HSE06 hybrid DFT gives Lu2O4Zn [C2/m, No. 12] an electronic permittivity of 3.63, a refractive index of 1.91, a birefringence of 0.059, a reflectance below the gap of 0.097 and an electronic polarisability of 10.4 Å³ per formula unit.
HSE06+BSE gives CsLi2O4V [I-42m, No. 121] a binding energy of the lowest direct exciton of 2.357 eV, an energy of the lowest bright exciton of 3.507 eV and a refractive index at 589 nm with excitons of 1.878.
r2SCAN+rVV10 gives Nb3MoTe8 [Pm] an electrons per atom (filled shells, Nb 4d) of 4.3, a band centre from the Fermi level (filled shells, Nb 4d) of -2.31 eV, an electrons per atom (filled shells, Mo 4d) of 5.4, a band centre from the Fermi level (filled shells, Mo 4d) of -2.30 eV, an electrons per atom (filled shells, Te 5s) of 1.8 and a band centre from the Fermi level (filled shells, Te 5s) of -11.20 eV.
r2SCAN shifted to the HSE06 gap gives Cs2F5Y [P4/mmm, No. 123] a refractive index at long wavelengths of 1.43, an electronic permittivity of 2.04, a refractive index at 589 nm of 1.44, a birefringence at long wavelengths of 0.007, a birefringence at 589 nm of 0.007 and a Abbe number of 83.
r2SCAN+rVV10 predicts that P2Se7 [P-1, No. 2] has an electron effective mass of 2.10 electron masses.
r2SCAN meta-GGA gives the CsO6Te2 (01-15) surface [R-3m, No. 166] (remark: may be polar) a surface energy of 0.7 J/m².
r2SCAN meta-GGA predicts that Ga4Rh2Zr3 [P-6, No. 174] has a volume of 17 Å³ per atom.
r2SCAN meta-GGA predicts that Sc3SiTe2 [C2/m] has a formation energy of -1.2 eV per atom.
r2SCAN+rVV10 gives AsP2Sb [Cm, No. 8] (temperature: 600 K) a lattice thermal conductivity of 4.7 W/(m K), an isotopically pure lattice thermal conductivity of 4.7 W/(m K), a lattice thermal conductivity in 100 nm grains of 3.4 W/(m K), a lattice thermal diffusivity of 2.7 mm²/s, an isochoric heat capacity of 1.73 MJ/(m³ K) and a heat capacity weighted anharmonic linewidth percent of frequency of 1.9.
r2SCAN meta-GGA gives LaCu2Al2 [I4/mmm] a field gradient Vzz (La) of 6.46 ×10²¹ V/m², a field gradient's asymmetry (La) of 0.00, a quadrupole coupling size (La) of 32.2 MHz, a highest NQR line (La) of 6.90 MHz, a field gradient Vzz (Cu) of -0.68 ×10²¹ V/m² and a field gradient's asymmetry (Cu) of 0.00.
r2SCAN meta-GGA gives Nb5Rh2V [P-4m2, No. 115] a magnetisation of 0.045 T and a spin polarisation at Fermi level of 7 %.
r2SCAN meta-GGA gives Mn(BH4)2 [I41/acd] a bulk modulus of 30 GPa.
r2SCAN meta-GGA predicts that a-Fe78B12Zr10 (remark: a learned potential made the glass) has a harmonic heat capacity (100 K) of 0.233 J/(g K), a harmonic heat capacity (150 K) of 0.319 J/(g K), a harmonic heat capacity (200 K) of 0.366 J/(g K), a harmonic heat capacity (250 K) of 0.395 J/(g K), a harmonic heat capacity (300 K) of 0.412 J/(g K) and a harmonic heat capacity (400 K) of 0.432 J/(g K).
dielectric-dependent PBE0 predicts that amorphous Si1O0.8N0.8 on Si (remark: a learned potential made the glass; this method failed its lab check) has a calculated insulator gap of 6.428 eV.
r2SCAN+rVV10 predicts that P4/mmm TiAl(001) on Pna21 BiInO3(100) has a shortest distance across of 1.86 Å and an interface dipole of -0.31 eV.
r2SCAN meta-GGA gives MgNiRhGa [F-43m] a unscreened plasma energy of free electrons of 5.29 eV, a lowest plasmon of 16.49 eV, a plasmonic quality −ε1/ε2 at 633 nm of 0.13, a sunlight absorbed by an opaque piece of 41 %, a daylight through a 10 nm film of 31 % and a mean interband ε2 from 800 to 2500 nm of 24.
r2SCAN meta-GGA predicts that CoPt6Ti [P4/mmm, No. 123] has a states at Fermi level with spin-orbit coupling of 0.74 per eV per atom and a cohesive energy with spin-orbit coupling of 5.54 eV/atom.
r2SCAN meta-GGA predicts that Nb7Ta3 [C2/m, No. 12] has a reflectance (450 nm) of 52 %, a reflectance (550 nm) of 48 %, a reflectance (633 nm) of 50 % and a reflectance (650 nm) of 52 %.
r2SCAN meta-GGA predicts that CaGeO5Zr [P-1, No. 2] has a highest mode slope of 4.9 cm-1/GPa, a highest mode Gruneisen parameter of 0.59, a least Gruneisen parameter of modes from 50 cm-1 of -0.72 and a bulk modulus of 104 GPa.
r2SCAN meta-GGA gives PbSb2O6-type strontium metaantimonate (temperature: 600 K) a cubic forces at classical thermal displacements percent of harmonic of 19, a four phonon percent of heat carrying phonons scattering of 10 and a tunnelling percent of conductivity of 6.
r2SCAN+rVV10 gives C2H10CeCl3O3 [P-1, No. 2] a magnetisation of 0.053 T.
r2SCAN+U predicts that AgCoIrO6 [P-31c] has a field gradient Vzz (O) of -7.29 ×10²¹ V/m², a field gradient's asymmetry (O) of 0.66, a quadrupole coupling size (O) of 4.51 MHz and a highest NQR line (O) of 1.26 MHz.
r2SCAN+rVV10 predicts that rhombohedral RbHoO2(0001) on cubic Ge(111) has a work of separation of 0.494 J/m², a shortest distance across of 3.72 Å and an interface dipole of -3.82 eV.
r2SCAN+rVV10 gives CuNaPuTe3 [Cmcm, No. 63] an electron mass (along c) of 14 m_e.